Calculated properties

1. Ge₄Pd₄Tm₃ [Immm]: r2SCAN meta-GGA energy above the convex hull 0.0 meV atom⁻¹, DOS at E_F 0.55 per eV per atom, bare linear specific-heat coefficient γ_b 14.3 mJ/(mol K²), ρ 10.19 g/cm3
2. GaIr₂Ta [I4/mmm]: r2SCAN meta-GGA energy above the convex hull 0.0 meV atom⁻¹, energy of cohesion 6.92 eV per atom, DOS at E_F 0.15 per eV per atom, bare linear specific-heat coefficient γ_b 1.44 mJ/(mol K²), ρ 17.6 g/cm3, E_form (SOC) -0.650 eV per atom
3. Nb₃S₂ [I4/mmm]: r2SCAN+rVV10 energy above the convex hull 69 meV atom⁻¹, energy of cohesion 6.18 eV per atom, DOS at E_F 0.41 per eV per atom, bare linear specific-heat coefficient γ_b 4.80 mJ/(mol K²), ρ 6.61 g/cm3
4. Co₄RhTa [F4̄3m]: PBEsol+DMFT coefficient of the T-linear term in the electronic heat capacity 68.46 mJ/(mol K²)
5. Fe4AlGaB4 [C2/m]: PBEsol+DMFT coefficient of the T-linear term in the electronic heat capacity 56.59 mJ/(mol K²)
6. GeO₄Rh [Cmmm]: PBEsol+DMFT coefficient of the T-linear term in the electronic heat capacity 14.238 mJ/(mol K²)
7. Fe₅SiSn₂ [Cmmm], +1.5% uniaxial strain along [010]: PBEsol+DMFT (remark: not the ground state) coefficient of the T-linear term in the electronic heat capacity 64.200 mJ/(mol K²)
8. Co₂MnSe₄ [C2/m]: r2SCAN meta-GGA vibrational contribution to the entropy at 50 K 19.6 J/(mol K), vibrational contribution to the entropy at 100 K 72.1 J/(mol K), vibrational contribution to the entropy at 200 K 163.8 J/(mol K), vibrational contribution to the entropy at 298 K 227.5 J/(mol K), vibrational contribution to the entropy at 600 K 345.8 J/(mol K), vibrational contribution to the entropy at 1000 K 434.0 J/(mol K)
9. Ni2Cu [I41/amd]: PBEsol+DMFT coefficient of the T-linear term in the electronic heat capacity 28.500 mJ/(mol K²)
10. As₅BaNi₉ [P6₃/mmc]: r2SCAN meta-GGA energy above the convex hull 0.0 meV atom⁻¹, energy of cohesion 4.37 eV per atom, DOS at E_F 0.62 per eV per atom, bare linear specific-heat coefficient γ_b 21.9 mJ/(mol K²), ρ 7.93 g/cm3
11. Pd₃Sc₂Zn₂ [C2/m]: r2SCAN meta-GGA energy above the convex hull 43 meV atom⁻¹, energy of cohesion 4.06 eV per atom, DOS at E_F 0.48 per eV per atom, bare linear specific-heat coefficient γ_b 7.91 mJ/(mol K²), ρ 7.71 g/cm3
12. NiPdV₆ [Pm3̄]: r2SCAN meta-GGA energy above the convex hull 15 meV atom⁻¹, energy of cohesion 4.75 eV per atom, DOS at E_F 0.94 per eV per atom, bare linear specific-heat coefficient γ_b 17.68 mJ/(mol K²), ρ 7.42 g/cm3